{"formula": "CaLa2Fe3Ru3Si6", "sg": "I-4m2", "case": "double counting: fixed, bands: r2scan, kelvin: 600", "xc": "r2SCAN+DMFT at 600 K with a fixed double counting", "magnetic-ion contribution to the states at the poorer edge of the DMFT gap (0 if there is no gap or a wide band sets it) [%]": 0.00}
{"formula": "YZrZn4", "sg": "F-43m", "xc": "PET-MAD-S 1.6 (machine-learned potential)", "longitudinal wave speed cL in a polycrystal [km/s]": 4.680, "transverse elastic wave velocity in the polycrystal [km/s]": 2.732, "Debye temperature from elastic wave velocities [K]": 348.1}